DFT results

Crystal; Symmetry; Functional; Remark; Result
MgCdIn₄O₈; F4̄3m, No. 216; PBEsol+D3(BJ); -; "unit cell volume 738.0 Å³; number of atoms in the cell 56"
CaMn₂Te₃; P3̄m1, No. 164; DFT-PBEsol; not the ground state; unit cell volume (6 atoms) 152.5 Å³